{"formula": "Mn₂Ni₄SiGe", "sg": "P4/mmm, #123", "xc": "DFT-PBEsol", "remark": "doubtful", "lattice parameter along the a axis [Å]": 3.756, "lattice constant c [Å]": 6.434}
{"formula": "Nb10Pb7", "sg": "P-31m", "case": "-2.4% biaxial strain in the (0001) plane", "xc": "r²SCAN-L", "computed band gap [eV]": 0.0}
{"formula": "LuCoAl", "sg": "Amm2", "xc": "DFT (r2SCAN)", "incompressibility [GPa]": 99}
{"formula": "RbAuTe", "sg": "P6₃/mmc, #194", "xc": "r²SCAN+rVV10", "formation energy from the elements [eV atom⁻¹]": -0.7}
{"formula": "ScRu2Ga2", "sg": "P4/mbm", "case": "(100) surface, 3.5 Å film", "xc": "PBEsol+DMFT", "largest local d moment surviving at long times in the paramagnet [μB]": 0.093, "highest instantaneous on-site magnetic moment of the d electrons [μB]": 1.443, "quasiparticle mass enhancement factor m*/m_b": 1.145}
{"formula": "TaW₃S₄Se₄", "sg": "Imm2, #44", "xc": "PET-OMat-S (machine-learned potential)", "remark": "doubtful: it includes the strain energy of another functional's geometry", "formation energy from the elements [eV atom⁻¹]": -0.7}
{"formula": "ZrO2", "sg": "C2/m", "case": "(001) surface, 13.0 Å film", "xc": "hybrid DFT (HSE06)", "VBM depth below vacuum [eV]": 9.1}
{"formula": "SrCaAl2Si2N6", "sg": "P1", "case": "electrons", "xc": "r²SCAN + SOC", "(PF/τ)_max (300 K) [×10¹⁰ W/(m K² s)]": 8.5, "(PF/τ)_max (600 K) [×10¹⁰ W/(m K² s)]": 24, "(PF/τ)_max (900 K) [×10¹⁰ W/(m K² s)]": 43}
{"formula": "CsLaCdTe3", "sg": "Cmcm", "case": "(010) surface", "xc": "the study of adsorption in HSE06+D4 (starting from r²SCAN+rVV10's structures)", "ΔE_ads of H (HSE06-D4) [eV]": 1.59}
{"formula": "Ir2Cu3", "sg": "R-3m", "xc": "DFT (r2SCAN)", "formation energy from the elements [eV atom⁻¹]": 0.1}
{"formula": "garnet-type Ca₃Ga₂Ge₃O₁₂", "xc": "DFT (r2SCAN)", "rms vibrational amplitude of calcium along a single axis at T = 298 K [Å]": 0.074, "rms vibrational amplitude of gallium along a single axis at T = 298 K [Å]": 0.062, "rms vibrational amplitude of germanium along a single axis at T = 298 K [Å]": 0.057, "rms vibrational amplitude of oxygen along a single axis at T = 298 K [Å]": 0.073}
{"formula": "Bi₄Ir₂O₁₁", "sg": "P1̄, #2", "xc": "DFT (r2SCAN)", "remark": "without LO-TO splitting", "top zone-centre optical mode [cm⁻¹]": 817}